Computed values

Compound & Symmetry & Method & Remark & Result \\
\hline
Li2GeF6 & P-31m & r²SCAN & - & cell volume (9 atoms) 86.58 Å³ \\
cubic KNbO3 & - & r²SCAN & - & cell volume (5 atoms) 63.84 Å³ \\
Cs2PtP2 & Cmcm & r²SCAN & - & cell volume (20 atoms) 646.6 Å³ \\
BaSbO3Se & R-3 & r²SCAN & - & cell volume (hexagonal axes, 36 atoms) 793.8 Å³; volume per atom 22.05 Å³ \\
Zn6S3SeTe2 & P3m1 & r²SCAN & - & cell volume 275.6 Å³; number of atoms in the cell 12 \\
wurtzite CdTe & P63mc & DFT-LDA & - & cell volume (Z = 2) 134.3 Å³ \\
HfSi2N4 & R3m & GFN1-xTB (tight binding) & - & cell volume (hexagonal axes, 42 atoms) 424.8 Å³; volume per atom 10.11 Å³ \\
KTlS & P3m1 & r²SCAN & - & cell volume 95.97 Å³; number of formula units Z 1 \\
CaPdPO6 & P312 & DFT-LDA & - & cell volume (Z = 1) 99.05 Å³ \\
ZrNb & Imma & MACE-MPA-0 (machine-learned potential) & doubtful: it relaxed to a cell whose proportions differ from the given one's by over 8% & cell volume 162.8 Å³; number of atoms in the cell 8 \\
Sr3Al2As3P & C2 & r²SCAN & - & cell volume (36 atoms) 951.9 Å³ \\
Zr4PS5 & C2/m & r²SCAN & - & cell volume 423.6 Å³; number of atoms in the cell 20 \\
PbMgSe2 & P3m1 & rVV10 & - & cell volume 131.1 Å³; number of formula units Z 1 \\
Li3CuF6 & R-3 & r²SCAN & - & cell volume (hexagonal axes) 598.8 Å³; number of formula units Z 6 \\
CuGa2Te4 & P-42m & PET-OMAD-S (machine-learned potential) & - & cell volume (7 atoms) 198.0 Å³; volume per atom 28.29 Å³ \\
BaAlCuTe2Se & Cmc21 & PET-OMat-S (machine-learned potential) & - & cell volume 666.5 Å³; number of formula units Z 4 \\
BaRh2Ge2 & I4/mmm & r²SCAN & - & cell volume 214.0 Å³; number of formula units Z 2; volume per atom 21.40 Å³ \\
ZrOS & F-43m & SCAN & - & cell volume 189.5 Å³; number of formula units Z 4 \\
TaHf2Se6 & C2/m & rVV10 & - & cell volume (Z = 2) 453.2 Å³ \\
ordered W0.5Mo0.5Te2 & C2/m & PET-OMat-S+D3(BJ) (machine-learned potential) & - & cell volume (24 atoms) 583.7 Å³; volume per atom 24.32 Å³ \\
Au3In & Pm-3m & vdW-DF & - & cell volume 81.36 Å³; number of formula units Z 1 \\
wulfenite (PbMoO4) & - & r2SCAN0 & - & cell volume (24 atoms) 355.2 Å³; volume per atom 14.80 Å³ \\
NiPt & Pm-3m & r²SCAN & - & cell volume (2 atoms) 25.89 Å³ \\
Cs2Zn3N2Te & P6/mmm & MACE-MPA-0+D3(BJ) (machine-learned potential) & - & cell volume (Z = 1) 230.9 Å³; volume per atom 28.86 Å³ \\